Simulation summary

r2SCAN, harmonic run on TiNi8Ga3 (Pmma) finished: upper limit of the r2SCAN phonon spectrum = 295 cm^-1, lowest phonon frequency at cell-doubling wave vectors from r2SCAN (negative values denote imaginary modes) = 57 cm^-1, ω_upper/ω_lower of the lowest phonon gap (r2SCAN, 1 if none) = 1, CV per unit volume at 298 K (r²SCAN, harmonic) = 3.34 MJ/(m³·K)